Simulation summary

At the OFR2 level, SrCa3O4 [Pm-3m] shows a cell volume of 116.2 Å³, a number of atoms in the cell of 8 and a volume per atom of 14.53 Å³.

At the DFT (PBEsol) level, Ag2Te2Se [C2/m, no. 12] shows a cell volume of 252.1 Å³ and a number of atoms in the cell of 10.

According to hybrid DFT (HSE06), ordered In0.4Al0.6As0.8Sb0.2 [Imm2, no. 44] has a cell volume of 524.3 Å³ and a number of atoms in the cell of 20.

At the DFT (r2SCAN) level, CoNi4Al5 intermetallic [C2/m, no. 12] shows a cell volume of 233.1 Å³, a number of formula units Z of 2 and a volume per atom of 11.65 Å³.